DFT results

formula  space group  system  method  result
Zr2TaNbGe2  Immm  -1.2% biaxial strain in the (001) plane  DFT (r2SCAN)  volume 18.3 Å³ per atom
Mn2Rh6B  Fm-3m, #225  (111)-oriented surface, film thickness 4.5 Å  DFT (r2SCAN)  surface energy 2.14 J/m²
Rb3LiMn2Cl9  P-3m1, #164  -  DFT (r2SCAN)  Curie temperature 267 K; mean field temperature 485 K; Curie Weiss temperature 485 K; magnon bandwidth 96 meV
Ba2Se3S  P1  electrons  HSE06+SOC  Seebeck coefficient at 300 K (doping 1e+18 per cm³) -599 μV/K; Seebeck coefficient at 300 K (doping 1e+19 per cm³) -401 μV/K; Seebeck coefficient at 300 K (doping 1e+20 per cm³) -207 μV/K; Seebeck coefficient at 300 K (doping 1e+21 per cm³) -26 μV/K
Mo2Mn3Fe  P6_3/mmc, #194  -  DFT (r2SCAN)  interband ε2 (0.5 eV) 91; interband ε2 (0.75 eV) 67; interband ε2 (1 eV) 62; interband ε2 (1.25 eV) 51; interband ε2 (1.5 eV) 42; interband ε2 (2 eV) 39
silver dinitrate  C2/c, #15  -  r2SCAN+rVV10  magnetic moment 0.00 μB per atom
iron germanium telluride  P6_3/mmc, #194  sheet, 1-layer  r2SCAN+D3(BJ)  cleavage energy 0.46 J/m²
Li2ThGeSe4  P2/m, #10  -  r2SCAN shifted to the HSE06 gap  calculated onset above band gap 0.90 eV; onset of direct absorption at 10 per μm 2.84 eV; direct absorption at 589 nm 0.012 per μm; efficiency of an ideal solar cell 0.5 μm thick by direct absorption 7.6 %